First-principles data

compound	theory	result
PbFCl-type CaHBr(001)/tetragonal ZrO$_{2}$(100) junction	r²SCAN+rVV10	work of separation 0.322 J/m²; shortest distance across 3.22 Å; interface dipole -0.149 eV
tetragonal Rb$_{2}$HgO$_{2}$(001)/cubic Ca$_{3}$SnO(110) junction	r²SCAN+rVV10	work of separation 0.93 J/m²; shortest distance across 2.16 Å; interface dipole -1.39 eV
Ru(0001) on VN(001) (rock salt structure)	r²SCAN+rVV10	work of separation 2.65 J/m²; work of adhesion (at most twice the metal's surface energy) 2.65 J/m²; contact angle 100 degrees; spacing 2.04 Å
monoclinic ScNbO$_{4}$(11-1)/monoclinic HfO$_{2}$(11-1) junction	r²SCAN+rVV10	work of separation 2.09 J/m²; shortest distance across 2.02 Å; interface dipole 0.20 eV